La₈Rh₅Ir (space group I4̄) | r2SCAN | elastic constant (C11): 97.8 GPa | elastic constant (C12): 45.2 GPa | elastic constant (C13): 45.3 GPa | elastic constant (C33): 95.5 GPa | elastic constant (C44): 13.9 GPa | elastic constant (C66): 14.5 GPa
In₃TiSn₂O₆ (space group C2/c) | PBEsol | volume: 15.1 Å³ per atom
cubic double perovskite Ba₂BiTaO₆ | HSE06 | lattice constant a: 8.592 Å | density: 7.965 g/cm³ | mean distance to the nearest neighbour: 2.228 Å | shortest distance from Ta to its first shell of neighbours: 1.984 Å | longest distance from Ta to its first shell of neighbours: 1.984 Å
Mg2ZnO3 (space group Cc), at 600 K | r2SCAN | cubic forces at classical thermal displacements percent of harmonic: 28 | four phonon percent of heat carrying phonons scattering: 9
MnHfN₂ (space group P3m1) | r2SCAN | density: 8.86 g/cm³ | energy above competing phases: 1 meV/atom | cohesive energy: 6.13 eV/atom
U(BH₄)₃ (space group Fm3̄c) | r2SCAN | nearest neighbours (B–H): 1.23 Å | nearest neighbours (U–H): 2.38 Å
CuAu-ordered copper aluminum diselenide, at 300 kelvin | r2SCAN+rVV10 | median speed (heat carriers along the best direction): 1.8 km/s | median lifetime (heat carriers along the best direction): 4.7 ps
Ga₂V₂O₇ (space group C2/c) | r2SCAN+U | quadrupole coupling size (V): 7.39 MHz | highest NQR line (V): 1.52 MHz
Pd₆Cu₅Ga (space group Cmmm) | r2SCAN | volume: 13.3 Å³ per atom
ordered Mg₀.₂₅Zn₀.₇₅O (space group P3m1), temperature: 300 | Boltzmann equation in PET-MAD, on a structure that the potential relaxed and DFT didn't | share of the lattice thermal conductivity that is tunnelling between modes at 300 K by the Boltzmann equation in a learned potential: 0.52 % | share of the heat-carrying phonons' scattering that is by four-phonon collisions at 300 K by the Boltzmann equation in a learned potential: 8.0 % | free path beyond which half of the heat is carried at 300 K by the Boltzmann equation in a learned potential: 98.8 nm | lattice thermal conductivity along a at 300 K by the Boltzmann equation in a learned potential: 41.20 W/(m K) | lattice thermal conductivity along b at 300 K by the Boltzmann equation in a learned potential: 41.20 W/(m K) | lattice thermal conductivity along c at 300 K by the Boltzmann equation in a learned potential: 28.16 W/(m K)
Fr₃KF₄ (space group Cmmm) | r2SCAN | electron density of states mass: 0.37 m_e | effective density of conduction states at 300 K: 5.6e+18 per cm³ | distance to the next conduction band: 0.83 eV | hole mass: 2.1 m_e | hole density of states mass: 4.4 m_e | effective density of valence states at 300 K: 2.3e+20 per cm³
Ag₂Bi₂SeSF₄ (space group Amm2) | PBEsol | electron effective mass: 0.62 electron masses
fluorite-type platinum dialuminide, -3.6% uniaxial strain parallel to [001] | MEAM (force field) (remark: without LO-TO splitting) | highest zone-center phonon: 401 cm⁻¹
Im-3m Na(110) on Fm-3m PaN(100) | r2SCAN+rVV10 | work of separation: 0.893 J/m² | shortest distance across: 2.68 Å | contact potential: 0.212 eV
Ba₂B₄Se₁₃ (space group P2₁/c) | r2SCAN | energy above hull: 0.0 meV/atom | cohesive energy: 3.92 eV/atom | density: 4.61 g/cm³
Ca₃MgIr₃ (space group Cmcm) | r2SCAN | mean Bader basin volume (Ca): 14.4 Å³ | mean Bader basin volume (Mg): 7.8 Å³ | mean Bader basin volume (Ir): 34.8 Å³
PtInPb (space group P4/nmm), at the lattice parameters of PtAlIn | HSE06 | density of states within about 0.2 eV of the Fermi level: 0.254 states/eV per atom
P63/m Si3N4(11-20) on R-3m AgScO2(0001) | r2SCAN+rVV10 with HSE06 band edges | valence offset (film less substrate): -1.77 eV | conduction offset (film less substrate): 0.503 eV
ML gallium selenide on a vanadium nitride (100) electrode | r2SCAN+rVV10 | unrelaxed work of separation: 0.374 J/m² | spacing: 3.28 Å | work function of the contact: 3.81 eV | change of vacuum level on adding the sheet: 0.134 eV
Pt8Ge (space group I4/mmm) | r2SCAN | mean interband ε2 from 800 to 2500 nm: 55
CrNbS₅ (space group P2₁/m) | r2SCAN+rVV10 | site moments (Cr): 2.58 μB | site moments (Nb): 0.05 μB
ordered Sn₀.₅GeSi₁.₅N₄ (space group R3̄m), As(N) (next to 1 Ge and 3 Si), substituted fraction x = 1/16 | r2SCAN | lattice constant a: 5.792 Å | lattice constant c: 14.71 Å | mean distance from the doped site to its 4 nearest neighbours: 2.254 Å | change in volume per atom: 6.143 %
C₁₁H₁₀N₂O₄ (space group P1̄) | r2SCAN+rVV10 | shear modulus: 6.6 GPa | Young's modulus: 17.2 GPa | Poisson ratio: 0.30 | density: 1.51 g/cm³ | hydrostatic bulk modulus: 12.3 GPa | universal anisotropy index: 7.4
cuprite-type silver oxide, Cuᵢ, equilibrated with the crystal's decomposition phases | r2SCAN with HSE06 band edges | formation energy with Fermi level at valence band top (charge +1): 1.21 eV | formation energy with Fermi level at valence band top (charge 0): 2.20 eV